Simulation summary

formula	space group	case	method	remark	result
Al2Mo3O12	Pbcn	point defect Al_i	DD-RSH-CAM	-	transition level above valence band (+3/+2) 3.26 eV; transition level below conduction band (+3/+2) 4.22 eV
monoclinic HfO2	-	F_O–Va_Hf pair	r2SCAN	the host may rearrange around F_O–v_Hf(+1); the host may rearrange around F_O–v_Hf(0)	transition level above valence band (+1/0) 0.43 eV
double perovskite Ba2TmNbO6	-	point defect La_Ba	r²SCAN with HSE06 band edges	further charges may be stable; 4f levels left out	transition level above valence band (+1/0) 4.02 eV
AgIn2AsS2	I-4m2	point defect Mg_In	HSE06	-	transition level above valence band (0/-1) 0.06 eV; transition level below conduction band (0/-1) 0.74 eV
SrB2O4	Pbcn	point defect Va_O, site 8d at 0.09 0.24 0.59	HSE06	-	transition level above valence band (+2/0) 3.66 eV; transition level below conduction band (+2/0) 3.17 eV; transition level above valence band (0/-1) 6.68 eV; transition level below conduction band (0/-1) 0.15 eV
Sc4In2O9	P-3c1	point defect Cr_Sc, site 4d at 1/3 2/3 0.31	r²SCAN with HSE06 band edges	-	transition level above valence band (+3/+2) 1.04 eV; transition level below conduction band (+3/+2) 4.39 eV; transition level above valence band (+2/+1) 1.31 eV; transition level below conduction band (+2/+1) 4.12 eV; transition level above valence band (+1/0) 1.85 eV; transition level below conduction band (+1/0) 3.58 eV
CsRb2CdH5	I4/mcm	point defect Cd_i	HSE06	-	transition level above valence band (+2/0) 1.95 eV; transition level below conduction band (+2/0) 1.84 eV; transition level above valence band (0/-1) 3.21 eV; transition level below conduction band (0/-1) 0.58 eV; transition level above valence band (-1/-2) 3.22 eV; transition level below conduction band (-1/-2) 0.57 eV
α-SrSiO3	C2/c	point defect Va_O, site 8f at 0.22 0.41 0.38	HSE06	further charges may be stable	transition level above valence band (+2/+1) 1.64 eV; transition level below conduction band (+2/+1) 4.78 eV; transition level above valence band (+1/0) 2.91 eV; transition level below conduction band (+1/0) 3.51 eV
wurtzite-stannite Ag2ZnSiS4	-	point defect Al_Si	HSE06	-	transition level above valence band (0/-1) 0.23 eV; transition level below conduction band (0/-1) 2.31 eV
Ca6GaN5	P6_3/mcm	point defect Mg_Ga	r²SCAN with HSE06 band edges	further charges may be stable	transition level above valence band (0/-1) 0.63 eV; transition level below conduction band (0/-1) 1.00 eV
TlAlSiO4	Pnma	point defect O_i	r²SCAN with HSE06 band edges	-	transition level above valence band (-1/-2) 2.64 eV; transition level below conduction band (-1/-2) 2.18 eV
hexagonal GeO2	-	Hf_Ge–H_i pair	r2SCAN	the host may rearrange around Hf_Ge–H_i(-1)	transition level above valence band (+1/-1) 3.67 eV